r2SCAN with HSE06 band edges predicts that an Ag-on-K antisite (AgK) in KAgO in I4/mmm (growth conditions giving the lowest defect formation energy) has a formation energy with Fermi level in mid gap of 0.98 eV.

r2SCAN gives Zr3Sn in P63/mmc a density of 7.296 g/cm³, a mean distance to the nearest neighbour of 3.138 Å, a lattice constant a of 6.315 Å, a lattice constant c of 5.172 Å and a mean distance from the Zr site to its 12 nearest neighbours of 3.162 Å.

r2SCAN+rVV10 gives Ba$_{3}$VS$_{5}$ in Pnma a rms displacement along one axis at 0 K (Ba) of 0.041 Å, a rms displacement along one axis at 0 K (V) of 0.043 Å and a rms displacement along one axis at 0 K (S) of 0.059 Å.

r2SCAN predicts that Ni$_{4}$CuSi in C2/m has an interband ε2 (0.5 eV) of 80, an interband ε2 (0.75 eV) of 53, an interband ε2 (1 eV) of 40, an interband ε2 (1.25 eV) of 30, an interband ε2 (1.5 eV) of 22 and an interband ε2 (2 eV) of 15.

r2SCAN gives YCu$_{2}$Al in Fm$\bar{3}$m an energy of formation of -0.36 eV/atom.

r2SCAN+U predicts that LaFeTeO$_{6}$ in P$\bar{3}$1c has a distance to the next valence band of its spin of 0.00 eV.

r2SCAN predicts that Ba4PtGa3 in Pmm2 has a states at the Fermi level of 0.98 per eV per atom.

PBEsol gives Ca4Sb2S in I-42d (+1% biaxial strain in the (001) plane, other dimensions held) an energy relative to the unstrained cell of 1.714 meV/atom and a mean in-plane stress, positive in tension of 1.068 GPa.

r2SCAN+U gives BaCo$_{2}$(PO$_{4}$)$_{2}$ in R$\bar{3}$ a vibrational free energy (50 K) of 83 meV/atom, a vibrational free energy (100 K) of 81 meV/atom, a vibrational free energy (200 K) of 73 meV/atom, a vibrational free energy (298 K) of 57 meV/atom, a vibrational free energy (600 K) of -23 meV/atom and a vibrational free energy (1000 K) of -182 meV/atom.

r2SCAN gives MgHfAgIn in P4mm a width of hyperbolic range of 0.00 eV and a mean interband ε2 from 800 to 2500 nm of 34.

r2SCAN predicts that a self-trapped electron in cubic iron diselenide (remark: no self-trapped carrier was found) has a trapping energy of 0.00 eV.

PBEsol predicts that MnBGe in P21/m (on the lattice of MnBSi) has a density of states within about 0.2 eV of the Fermi level of 0.182 states/eV per atom.